Task: estimate the DFT-r2SCAN result for HfPN3 (C2/c).
Answer: unit cell volume 432.8 Å³ and number of atoms in the cell 40

Q: What does DFT-PBE give for Ta6AuSb (Pm-3)?
A: The unit cell volume (8 atoms) is 146.7 Å³.

Task: estimate the rVV10 result for PdZrWSe6 (Cm).
Answer: unit cell volume 414.6 Å³, number of formula units Z 2 and volume per atom 23.04 Å³

Task: estimate the PBE0 result for RbLiCl2 (P4_12_12).
Answer: unit cell volume 459.0 Å³, number of formula units Z 4 and volume per atom 28.69 Å³

Q: What does r²SCAN+U+rVV10 give for Tl3V2Cl9 (Cm)?
A: The unit cell volume (56 atoms) is 1415 Å³.

Q: What does DFT-HSE06 give for NaHS (P2_1/m)?
A: The unit cell volume is 103.9 Å³ and the number of formula units Z is 2.

Q: What does PET-MAD-S 1.6 (machine-learned potential) give for ordered Mg0.25Cd0.75Te (I-42m)?
A: The unit cell volume is 556.2 Å³ and the number of atoms in the cell is 16.

Task: estimate the r²SCAN+rVV10 result for Hf4Se7S (P3m1).
Answer: unit cell volume (12 atoms) 298.9 Å³

Q: What does r²SCAN+rVV10 give for FrAsH (C2/m)?
A: The unit cell volume (12 atoms) is 349.1 Å³.

Q: What does DFT-r2SCAN give for scheelite-type RbReO4?
A: The unit cell volume (Z = 4) is 450.7 Å³ and the volume per atom is 18.78 Å³.

Task: estimate the DFT (LDA) result for Cr3MoN2 (Imm2).
Answer: unit cell volume (12 atoms) 118.6 Å³

Task: estimate the MACE-MPA-0 (machine-learned potential) result for LaNiSnH2 (P6_3/mmc).
Answer: unit cell volume 149.1 Å³, number of atoms in the cell 10 and volume per atom 14.91 Å³

Q: What does DFT-PBEsol give for Sc6GeTe5 (C2/m)?
A: The unit cell volume is 572.3 Å³, the number of atoms in the cell is 24 and the volume per atom is 23.85 Å³.

Task: estimate the SCAN+rVV10 result for LuTaN2 (P63/mmc).
Answer: unit cell volume (8 atoms) 91.55 Å³ and volume per atom 11.44 Å³

Task: estimate the DFT-PBEsol result for HfTiCN (R3m).
Answer: unit cell volume (hexagonal axes) 129.0 Å³ and number of formula units Z 3

Task: estimate the DFT-PBE result for Cs2MnI6 (Fm-3m).
Answer: unit cell volume (36 atoms) 1607 Å³

Q: What does DFT (LDA) give for BC8 Si?
A: The unit cell volume (16 atoms) is 284.1 Å³.

Q: What does PET-MAD-S 1.6 (machine-learned potential) give for SiGe5N8 (Pm)?
A: The unit cell volume is 167.5 Å³, the number of formula units Z is 1 and the volume per atom is 11.96 Å³.

Task: estimate the DFT-r2SCAN result for NbPt2Ni (I-4m2).
Answer: unit cell volume (Z = 2) 116.6 Å³

Q: What does DFT-r2SCAN give for KNaTa2O6 (R-3)?
A: The unit cell volume (hexagonal axes, 60 atoms) is 841.8 Å³.

Q: What does DFT-PBEsol give for ScZrPSe (R3m)?
A: The unit cell volume (hexagonal axes, 12 atoms) is 228.0 Å³.

Q: What does PBE+D4 give for LuPO4 (P6222)?
A: The unit cell volume is 248.2 Å³ and the number of atoms in the cell is 18.

Task: estimate the MACE-MPA-0+D3(BJ) (machine-learned potential) result for In3GaSe4 (Pm).
Answer: unit cell volume 460.5 Å³ and number of formula units Z 2

Task: estimate the DFT-r2SCAN result for Pr4Sc3Ni3 (P6_3mc).
Answer: unit cell volume (20 atoms) 478.6 Å³ and volume per atom 23.93 Å³